rev-vdW-DF2 gives SrH2S2 (P-3m1) a conventional cell volume of 109.4 Å³, a number of atoms in the cell of 5 and a volume per atom of 21.87 Å³. r2SCAN gives Sc3Zr2Bi3 (P63/mcm) a cell volume V of 387.8 Å³ and a number of atoms in the cell of 16. PBEsol+D3(BJ) predicts that RbAgBr2 (R-3m) has a unit cell volume (hexagonal axes) of 339.6 Å³ and a number of formula units Z of 3. PET-OMat-S (machine-learned potential) gives hafnium monosilicide (HfSi) (Cmmm) a unit cell volume (4 atoms) of 71.12 Å³ and a volume per atom of 17.78 Å³. r2SCAN gives BaPd2Zn2 (I4/mmm) a volume of the conventional unit cell (Z = 2) of 211.9 Å³ and a volume per atom of 21.19 Å³. MACE-MPA-0 (machine-learned potential) gives In3AlSb3P (Pmm2) a cell volume of 251.1 Å³ and a number of formula units Z of 1. PBEsol gives Pd2PtH2 (I-4m2) a unit cell volume (Z = 2) of 103.4 Å³. r2SCAN predicts that Ba2NF (I4_1/amd) has a cell volume V (16 atoms) of 370.4 Å³ and a volume per atom of 23.15 Å³. HSEsol predicts that magnesium metavanadate (MgV2O6) (C2/m) has a cell volume (18 atoms) of 229.9 Å³ and a volume per atom of 12.77 Å³. PBEsol gives AlCo (Pnma) a volume of the unit cell of 93.46 Å³ and a number of formula units Z of 4. SevenNet-0 (machine-learned potential) gives Ca4H6BrCl (C2/m) a volume of the unit cell (Z = 2) of 352.3 Å³. r2SCAN+U+rVV10 predicts that CoMoF7 (Cmmm) has a cell volume of 214.4 Å³ and a number of formula units Z of 2. r2SCAN+U predicts that CeYb4O5 (R-3m) has a unit cell volume (hexagonal axes, 30 atoms) of 423.3 Å³. r2SCAN predicts that Nb3Re (Immm) has a conventional cell volume (8 atoms) of 136.2 Å³. r2SCAN predicts that Hf4PdCu (P4/mmm) has a unit-cell volume of 113.5 Å³, a number of atoms in the cell of 6 and a volume per atom of 18.92 Å³. r2SCAN gives ScIrCo4 (F-43m) a volume of the conventional unit cell (Z = 4) of 305.5 Å³. r2SCAN gives VCoAsTe (P3m1) a unit cell volume of 71.20 Å³, a number of formula units Z of 1 and a volume per atom of 17.80 Å³. r2SCAN gives Zr4TaC5 (I4/m) a volume of the conventional unit cell of 252.2 Å³, a number of atoms in the cell of 20 and a volume per atom of 12.61 Å³. r2SCAN gives Cs2Li2RhO4 (Immm) a cell volume (Z = 2) of 291.7 Å³. rigid-ion Morse (force field) gives SiGeO4 (Cmmm) a unit cell volume of 106.4 Å³ and a number of atoms in the cell of 12. MS2 gives zinc-blende cadmium telluride (F-43m) a unit cell volume (Z = 4) of 273.5 Å³ and a volume per atom of 34.19 Å³. r2SCAN predicts that Zr8Sn2C4SbAs (Imm2) has a volume of the conventional unit cell of 566.8 Å³ and a number of formula units Z of 2. PBEsol gives w-boron nitride a cell volume V (4 atoms) of 23.54 Å³ and a volume per atom of 5.885 Å³. PBEsol predicts that ordered Sc0.5In0.5N (P3m1) has a volume of the conventional unit cell (4 atoms) of 59.12 Å³. PBE+D3(BJ) predicts that Pt4S3Se4Te (Pm) has a unit cell volume of 232.1 Å³ and a number of formula units Z of 1. r2SCAN gives Cs2SiCl3F3 (Fmm2) a conventional cell volume of 942.0 Å³ and a number of formula units Z of 4. HSE06 gives Pb3GeS4 (R-3m) a volume of the conventional unit cell (hexagonal axes) of 594.6 Å³, a number of atoms in the cell of 24 and a volume per atom of 24.77 Å³. HSE06 predicts that TiTa3WB5O20 (Imm2) has a cell volume (120 atoms) of 1036 Å³. GFN1-xTB (tight binding) predicts that SnSi5 (P3m1) has a unit cell volume (Z = 1) of 140.3 Å³. r2SCAN-L predicts that HfTi3CN3 (Pm-3m) has a unit-cell volume (Z = 1) of 82.15 Å³. HSE06 gives Cu6MgGe (P4/mmm) (remark: doubtful: it relaxed to a cell whose proportions differ from the given one's by over 8%) a cell volume V of 104.9 Å³ and a number of formula units Z of 1. LDA predicts that Ba4HfZrSi4O16 (P4) has a cell volume V of 380.4 Å³ and a number of formula units Z of 1.